Rh2PdZn3 [P4/mmm] by r2SCAN meta-GGA → shear modulus 76.5 GPa, elastic modulus 201 GPa, Poisson ratio 0.32, volumetric mass density 10.4 g/cm^3, B 183 GPa, universal anisotropy factor A_U 0.65
Fe5Ni6Zn [Immm] by r2SCAN meta-GGA → shear modulus 77.7 GPa, elastic modulus 205 GPa, Poisson ratio 0.32, volumetric mass density 8.54 g/cm^3, B 187 GPa, universal anisotropy factor A_U 1.1
KNa11Rh6F36 [P3] by r2SCAN meta-GGA → shear modulus 19 GPa, elastic modulus 47 GPa
C5H6Br2N2 [Cmce] by r2SCAN+rVV10 → shear modulus 4.7 GPa, elastic modulus 12.7 GPa, Poisson ratio 0.36, volumetric mass density 2.26 g/cm^3, B 13.3 GPa, universal anisotropy factor A_U 17
Ag3In(AsO4)2 [C2/m] by r2SCAN meta-GGA → shear modulus 18.7 GPa, elastic modulus 52.7 GPa, Poisson ratio 0.41, volumetric mass density 6.31 g/cm^3, B 96.4 GPa, universal anisotropy factor A_U 3.8
Na3GaAs2 [Ibam] by r2SCAN+rVV10 → shear modulus 10.5 GPa, elastic modulus 26.8 GPa, Poisson ratio 0.28, volumetric mass density 3.37 g/cm^3, B 14.5 GPa, universal anisotropy factor A_U 5.9
Sr2N2S [C2/c] by r2SCAN meta-GGA → shear modulus 32.4 GPa, elastic modulus 81.2 GPa, Poisson ratio 0.25, volumetric mass density 3.79 g/cm^3, B 54.7 GPa, universal anisotropy factor A_U 0.80
Y5Si2Sb2 [Cmce] by r2SCAN meta-GGA → shear modulus 39 GPa, elastic modulus 97 GPa
MnTi2Se6 [C2/m] by r2SCAN+rVV10 → shear modulus 20.8 GPa, elastic modulus 51.9 GPa, Poisson ratio 0.25, volumetric mass density 5.27 g/cm^3, B 28.1 GPa, universal anisotropy factor A_U 3.1
VReSi4 [C2/m] by r2SCAN meta-GGA → shear modulus 194 GPa, elastic modulus 452 GPa
WCo2Pt [I-4m2] by r2SCAN meta-GGA → shear modulus 119 GPa, elastic modulus 308 GPa, Poisson ratio 0.30, volumetric mass density 15.8 g/cm^3, B 252 GPa, universal anisotropy factor A_U 1.4
PuCmFe4 [R-3m] by r2SCAN meta-GGA → shear modulus 22 GPa, elastic modulus 63 GPa
Y2Ni5B4 [C2/m] by r2SCAN meta-GGA → shear modulus 82.8 GPa, elastic modulus 213 GPa, Poisson ratio 0.29, volumetric mass density 6.59 g/cm^3, B 167 GPa, universal anisotropy factor A_U 0.63
CaNiIn4 [Cmcm] by r2SCAN meta-GGA → shear modulus 32.1 GPa, elastic modulus 82.1 GPa, Poisson ratio 0.28, volumetric mass density 6.90 g/cm^3, B 61.6 GPa, universal anisotropy factor A_U 0.34
LiPd7 [Fm-3m] by r2SCAN meta-GGA → shear modulus 58.5 GPa, elastic modulus 156 GPa, Poisson ratio 0.34, volumetric mass density 10.7 g/cm^3, B 161 GPa, universal anisotropy factor A_U 1.0
Sr2Rh5B2 [R-3m] by r2SCAN meta-GGA → shear modulus 56.6 GPa, elastic modulus 149 GPa, Poisson ratio 0.32, volumetric mass density 8.38 g/cm^3, B 136 GPa, universal anisotropy factor A_U 0.57